DFT results

Q: What does PBEsol give for orthorhombic Rb2S3 [#36]?
A: The conventional cell volume is 584.4 Å³ and the number of formula units Z is 4.

Task: estimate the SevenNet-l3i5 (machine-learned potential) result for cubic AlN [#225].
Answer: volume of the unit cell (Z = 4) 67.10 Å³

Q: What does rVV10 give for monoclinic MoSn2Se6 [#12]?
A: The unit cell volume (18 atoms) is 457.6 Å³.

Q: What does BEEF-vdW give for Ba2AgAs [Fm-3m]?
A: The cell volume (16 atoms) is 536.8 Å³ and the volume per atom is 33.55 Å³.

Task: estimate the r2SCAN result for Heusler Ir2MnAl [#225].
Answer: volume of the unit cell 219.5 Å³, number of atoms in the cell 16 and volume per atom 13.72 Å³

Q: What does MACE-MPA-0 (machine-learned potential) give for tetragonal TiTaB2 [#123]?
A: The unit-cell volume (Z = 1) is 47.37 Å³.

Task: estimate the PBEsol result for monoclinic Te3SeO8 [#5].
Answer: unit cell volume 341.5 Å³, number of atoms in the cell 24 and volume per atom 14.23 Å³

Q: What does r2SCAN give for tetragonal In2SiS [#122]?
A: The unit cell volume is 434.9 Å³ and the number of atoms in the cell is 16.

Q: What does PBE give for trigonal SnSi2 [#156]?
A: The unit cell volume (Z = 2) is 151.9 Å³.

Task: estimate the HSE06 result for monoclinic TlSeS [#14].
Answer: cell volume V 358.0 Å³, number of atoms in the cell 12 and volume per atom 29.83 Å³

Q: What does rev-vdW-DF2 give for orthorhombic ScBN2 [#59]?
A: The unit cell volume is 76.72 Å³, the number of formula units Z is 2 and the volume per atom is 9.590 Å³.

Task: estimate the r2SCAN result for monoclinic La2O(CN2)2 [#15].
Answer: volume of the conventional unit cell (Z = 4) 502.9 Å³

Task: estimate the PET-OMat-S (machine-learned potential) result for rhombohedral HgMgSeTe [#160].
Answer: unit cell volume (hexagonal axes) 389.2 Å³ and number of atoms in the cell 12

Q: What does PBEsol give for trigonal SnO2 [#154]?
A: The volume of the conventional unit cell is 148.1 Å³, the number of atoms in the cell is 9 and the volume per atom is 16.45 Å³.

Q: What does r2SCAN give for TiTaC [P21/m]?
A: The cell volume is 80.82 Å³ and the number of atoms in the cell is 6.

Task: estimate the r2SCAN result for tetragonal V14MoAl [#123].
Answer: unit cell volume 216.3 Å³ and number of formula units Z 1

Task: estimate the HSE06 result for Ba8N4BrClI2 [P2/m].
Answer: conventional cell volume 480.9 Å³, number of atoms in the cell 16 and volume per atom 30.06 Å³

Q: What does r2SCAN0 give for monoclinic Cu2GeS3 [#9]?
A: The unit-cell volume (24 atoms) is 440.2 Å³.

Task: estimate the r2SCAN result for monoclinic Ag2SiF8 [#12].
Answer: unit cell volume (22 atoms) 279.4 Å³

Task: estimate the r2SCAN+rVV10 result for orthorhombic SiO2 [#33].
Answer: cell volume 384.0 Å³ and number of atoms in the cell 24

Task: estimate the r2SCAN result for orthorhombic Co2FeNi [#25] (remark: doubtful: this method may have relaxed the cell to another structure than the given one).
Answer: cell volume (Z = 1) 44.42 Å³

Task: estimate the PBEsol result for trigonal Zn2SSe [#156].
Answer: cell volume V 82.82 Å³ and number of formula units Z 1

Q: What does PBE give for orthorhombic HfVCo2Si2 [#26]?
A: The unit cell volume (12 atoms) is 159.2 Å³.

Q: What does r2SCAN give for cubic K2NiF6 [#225]?
A: The volume of the unit cell is 518.0 Å³ and the number of atoms in the cell is 36.